First-principles data

Q: What does r²SCAN give for monoclinic NaSrRuTcO6 (P21, no. 4)?
A: The volume of the unit cell is 232.2 Å³, the number of atoms in the cell is 20 and the volume per atom is 11.61 Å³.

Q: What does GGA-PBE give for tetragonal Ti2Ta2Co2C (I-4m2, no. 119)?
A: The volume of the unit cell is 757.7 Å³ and the number of atoms in the cell is 56.

Task: estimate the HSE06 result for monoclinic Ba3WO6 (C2/m, no. 12).
Answer: volume of the unit cell (Z = 2) 337.2 Å³

Task: estimate the GGA-PBEsol result for Ag5Li (Pmmm).
Answer: volume of the unit cell (Z = 1) 97.79 Å³ and volume per atom 16.30 Å³

Task: estimate the PET-OMat-S (machine-learned potential) result for cubic TiBrCl (F-43m, no. 216).
Answer: volume of the unit cell 273.6 Å³ and number of atoms in the cell 12

Task: estimate the EAM (force field) result for monoclinic Pd8Cu3 (C2/m, no. 12).
Answer: volume of the unit cell 309.2 Å³ and number of atoms in the cell 22

Task: estimate the r²SCAN result for monoclinic Sr6PdAu2N (P21/c, no. 14).
Answer: volume of the unit cell (20 atoms) 614.6 Å³

Q: What does MS2 give for cubic TiFe2Ga (Fm-3m, no. 225)?
A: The volume of the unit cell is 191.4 Å³ and the number of formula units Z is 4.

Q: What does r²SCAN give for tetragonal Pd5ZnIn4 (P4/mmm, no. 123)?
A: The volume of the unit cell (Z = 1) is 167.3 Å³.

Q: What does mBEEF give for LaAsS (Pnma)?
A: The volume of the unit cell is 286.1 Å³ and the number of formula units Z is 4.

Task: estimate the GGA-PBEsol result for monoclinic In2HfBr2I4 (C2/m, no. 12).
Answer: volume of the unit cell 640.5 Å³, number of atoms in the cell 18 and volume per atom 35.58 Å³

Task: estimate the GGA-PBE result for rhombohedral ZnHgSeTe (R3m, no. 160).
Answer: volume of the unit cell (hexagonal axes) 360.7 Å³, number of formula units Z 3 and volume per atom 30.06 Å³

Q: What does GGA-PBEsol give for orthorhombic Cu3Pb (Pmmn, no. 59)?
A: The volume of the unit cell (Z = 2) is 122.4 Å³.

Q: What does vdW-DF-cx give for H2Hg2O3 (P-3m1)?
A: The volume of the unit cell (Z = 1) is 82.82 Å³.

Task: estimate the SevenNet-0 (machine-learned potential) result for monoclinic La5NO2S4 (C2/m, no. 12).
Answer: volume of the unit cell 1066 Å³, number of formula units Z 4 and volume per atom 22.21 Å³

Q: What does MACE-MPA-0 (machine-learned potential) give for tetragonal Mg2GeO4 (I-42d, no. 122)?
A: The volume of the unit cell is 352.8 Å³ and the number of atoms in the cell is 28.

Task: estimate the r²SCAN result for rhombohedral Fe2Al5Ge3 (R-3m, no. 166).
Answer: volume of the unit cell (hexagonal axes) 510.6 Å³ and number of atoms in the cell 30

Task: estimate the PET-MAD-S 1.6 (machine-learned potential) result for rhombohedral MgHgTe2 (R-3m, no. 166).
Answer: volume of the unit cell (hexagonal axes) 333.7 Å³ and number of formula units Z 3

Q: What does MS2 give for CsTlTe (P3m1)?
A: The volume of the unit cell is 135.5 Å³ and the number of atoms in the cell is 3.

Task: estimate the r2SCAN+U result for α-MnMoO4 (C2/m, no. 12).
Answer: volume of the unit cell 690.2 Å³ and number of atoms in the cell 48

Task: estimate the MACE-MPA-0 (machine-learned potential) result for rhombohedral Sn3Si7 (R3m, no. 160).
Answer: volume of the unit cell (hexagonal axes) 739.9 Å³ and number of formula units Z 3

Task: estimate the r²SCAN result for cubic PtBe2 (Fm-3m, no. 225).
Answer: volume of the unit cell 151.3 Å³, number of atoms in the cell 12 and volume per atom 12.61 Å³

Task: estimate the PET-OMat-S (machine-learned potential) result for rhombohedral In4Ga3P7 (R3m, no. 160).
Answer: volume of the unit cell (hexagonal axes, 42 atoms) 1009 Å³

Q: What does GGA-PBEsol give for trigonal BiGaWO6 (P312, no. 149)?
A: The volume of the unit cell (9 atoms) is 114.2 Å³ and the volume per atom is 12.69 Å³.